r2SCAN predicts that tetragonal Cu$_2$Nb$_2$GeSi (space group #99) has a mean Bader charge (Nb) of 0.94 e, a mean Bader charge (Cu) of -0.17 e, a mean Bader charge (Ge) of -0.86 e and a mean Bader charge (Si) of -0.68 e. r2SCAN gives tetragonal Ni$_9$Ge$_2$As (space group #123) a mean Bader charge (Ni) of -0.03 e, a mean Bader charge (Ge) of 0.22 e and a mean Bader charge (As) of -0.14 e. r2SCAN gives tetragonal AlGaAu$_2$Sr (space group #129) a mean Bader charge (Sr) of 1.43 e, a mean Bader charge (Au) of -1.67 e, a mean Bader charge (Ga) of 0.28 e and a mean Bader charge (Al) of 1.63 e. r2SCAN gives tetragonal CuPt$_4$Ca$_2$As$_3$ (space group #115) a mean Bader charge (Ca) of 1.47 e, a mean Bader charge (Pt) of -0.77 e, a mean Bader charge (Cu) of 0.17 e and a mean Bader charge (As) of -0.01 e. r2SCAN predicts that tetragonal Ga$_2$NiTi$_2$ (space group #127) has a mean Bader charge (Ti) of 1.28 e, a mean Bader charge (Ni) of -0.80 e and a mean Bader charge (Ga) of -0.88 e. r2SCAN predicts that monoclinic Zn$_2$Cu (space group #12) has a mean Bader charge (Cu) of -0.16 e and a mean Bader charge (Zn) of 0.08 e. r2SCAN+U gives trigonal FeCoSbO$_6$ (space group #163) a mean Bader charge (Co) of 1.69 e, a mean Bader charge (Fe) of 2.01 e, a mean Bader charge (Sb) of 3.07 e and a mean Bader charge (O) of -1.13 e. r2SCAN+rVV10 gives monoclinic Cs$_3$AsCl$_6$ (space group #14) a mean Bader charge (Cs) of 0.87 e, a mean Bader charge (As) of 1.38 e and a mean Bader charge (Cl) of -0.67 e.